First-principles data

InTi6C (R-3) / r2SCAN meta-GGA / V/N 16 Å3/atom
Fe3Hf2Ge (R-3m) / r2SCAN meta-GGA / absolute value of the spin moment μ_S at the Hf site (SOC included) 0.49 μ_B / absolute value of the spin moment μ_S at the Fe site (SOC included) 2.16 μ_B / total spin mag. moment incl. SO coupling 4.45 μB per formula unit
TaPd2Au (Pmmm) / r2SCAN meta-GGA / electric field gradient V_zz at Ta 11.3 ×10²¹ V/m² / magnitude of e²qQ/h at the Ta site 870 MHz / highest ν_NQR(Ta) 184 MHz / electric field gradient V_zz at Pd 6.01 ×10²¹ V/m² / electric field gradient asymmetry η at the palladium nucleus 0.47
OsRuNa2O6 (P21/c) / r2SCAN shifted to the HSE06 gap / refractive index n (λ → ∞) 4.30 / optical dielectric constant 18.5 / refractive index at a wavelength of 589 nm 1.64 / optical birefringence (λ → ∞) 0.064 / double refraction for 589 nm light 0.107 / direct absorption onset at α = 1 μm⁻¹ 0.94 eV
wurtzite AlN, pair made of Mg substituting for Al and Si substituting for Al (Mg_Al–Si_Al) / HSE06 hybrid DFT / binding energy of the complex for Fermi level at the valence band maximum (> 0 is attractive) 0.22 eV / binding energy of the complex for Fermi level in the middle of the gap (> 0 is attractive) 0.67 eV / binding energy of the complex for Fermi level at the conduction band minimum (> 0 is attractive) 0.54 eV / binding energy of the complex for neutral pair from neutral constituents (> 0 is attractive) 5.59 eV
In2Zn2Au4Sr3 (P-3m1) / r2SCAN meta-GGA / DOS at the Fermi level 0.48 per eV per atom
CuY3GeSe7 (P63), missing Cu atom (V_Cu) / HSE06 hybrid DFT (remark: further charges may be stable) / ε(−/+) − E_v 0.25 eV / E_c − ε(−/+) 1.81 eV
Pb3Pd5 (P2/c) / r2SCAN meta-GGA / V/N 19 Å3/atom
SnMnSrBr6 (P-31c) / r2SCAN+U+rVV10 / magnetization M 0.0 μ_B/atom
CaSiF6 (Fm-3m), electrons / HSE06+SOC / thermoelectric power (TEP) at 900 K with doping of 1e+18 per cubic centimetre -576 uV/K / thermoelectric power (TEP) at 900 K with doping of 1e+19 per cubic centimetre -379 uV/K / thermoelectric power (TEP) at 900 K with doping of 1e+20 per cubic centimetre -190 uV/K
half-Heusler BiPtHo / r2SCAN+SOC (remark: The undoped crystal's own electrons and holes change the coefficient by 10 μV/K or more up to 10¹⁹ per cm³ at 300 K, up to 10²⁰ at 600 K and up to 10²⁰ at 900 K, and the second set's often at heavier doping and lower temperature too. Those values, of which some even have their sign reversed, hang on the overlap, and on giving electrons and holes the same relaxation time. In the DFT code and without spin-orbit coupling, HSE06 gives these bands no gap) / S (undoped, τ ∝ 1/DOS, 300 K) 10 uV/K / S (undoped, τ ∝ 1/DOS, 600 K) 16 uV/K / S (undoped, τ ∝ 1/DOS, 900 K) 14 uV/K
Pd2V (Immm) / r2SCAN meta-GGA / phonon cut-off frequency ν_max 253 cm⁻¹ / average phonon frequency 165 cm⁻¹ / Debye temperature from the mean phonon frequency 317 K / widest phononic band gap 0 cm⁻¹ / phonon zero-point energy E_ZP 30.7 meV atom⁻¹ / constant-volume specific heat capacity at 298 K 0.268 J g⁻¹ K⁻¹
Ga2TeSe2 (I41md), free carriers (electrons) / r2SCAN+SOC / thermoelectric power (TEP) at 300 K with doping of 1e+18 per cubic centimetre -501 uV/K / thermoelectric power (TEP) at 300 K with doping of 1e+19 per cubic centimetre -306 uV/K / thermoelectric power (TEP) at 300 K with doping of 1e+20 per cubic centimetre -139 uV/K / thermoelectric power (TEP) at 300 K with doping of 1e+21 per cubic centimetre -44 uV/K
PtNd2O4 (Cmce) / r2SCAN meta-GGA / V/N 15 Å3/atom
TcNa2Br6 (P21/c) / r2SCAN+rVV10 / m_e* along b 2.1 m0 / electron effective mass along a 3.2 m0
VCaC (Pnma) / r2SCAN meta-GGA / D_calc 3.04 g/cm3 / energy above the convex hull of competing phases 395 meV atom⁻¹ / crystal binding energy relative to isolated atoms 4.82 eV per atom / density of states at the Fermi level 0.41 per eV per atom
rock-salt BaO (Fm-3m), Zr substituting for Ba (Zr_Ba), substitution level 1/16 / HSE06 hybrid DFT (remark: doubtful) / total magnetic moment per cell 0.250 μ_B / largest on-site spin moment 0.005 μ_B
monoclinic perovskite MnBiO3 (C2/c), calculated at 600 K / r2SCAN+U / lattice contribution to the thermal conductivity 1.6 W/(m K) / lattice thermal conductivity κ_pure of isotopically pure material 1.6 W/(m K) / κ_lat (grain size 100 nm) 1.4 W/(m K) / lattice thermal diffusivity 0.50 mm²/s / C_V per unit volume 3.15 MJ/(m³ K) / anharmonic phonon linewidth as a percentage of phonon frequency (weighted by heat capacity) 8.0
Sm3Rh (Pnma) / r2SCAN meta-GGA / unscreened plasma frequency 1.82 eV / r.m.s. Fermi speed 1.98 ×10⁵ m/s / ρλ 32.1 ×10⁻¹⁶ Ω m² / lowest free-carrier plasma energy 1.63 eV / highest plasma frequency ω_p in any direction 1.91 eV / ρ × λ (best axis) 29.0 ×10⁻¹⁶ Ω m²
Ir3Mn (Pm-3m) / r2SCAN meta-GGA / root-mean-square displacement of Mn along one axis at 298 K 0.059 Å / root-mean-square displacement of Ir along one axis at 298 K 0.054 Å
Al3ZnLa6 (P21/m) / r2SCAN meta-GGA / formation energy from the elements -0.3 eV per atom
Pu2S3O12 (C2/c) / r2SCAN+U / computed minimum direct band gap 2.07 eV / computed band-gap energy (incl. SOC) 1.88 eV
InMgDy (P-62m), valence-band holes / HSE06 hybrid DFT / peak thermoelectric power factor per relaxation time at 300 K 1.4 ×10¹⁰ W/(m K² s) / peak thermoelectric power factor per relaxation time at 600 K 3.7 ×10¹⁰ W/(m K² s) / peak thermoelectric power factor per relaxation time at 900 K 5.3 ×10¹⁰ W/(m K² s)
Sn2Sr5, thin film exposing the (001) face, about 8 Å thick, with lead in place of the outermost tin / HSE06 hybrid DFT / computed VBM–CBM gap 0.2 eV